DFT results

HSE06 run on TaTi2Fe (Ama2) finished: cell volume = 243.6 Å³, number of atoms in the cell = 16
RPBE run on zincblende SiGe finished: volume of the unit cell = 178.7 Å³, number of formula units Z = 4
HSE06 run on Pd1 Pt1 Si2 (P4mm, no. 99) finished: unit cell volume (4 atoms) = 56.82 Å³
r2SCAN run on HfTaSe4 (C2/m) finished: conventional cell volume = 296.3 Å³, number of atoms in the cell = 12, volume per atom = 24.69 Å³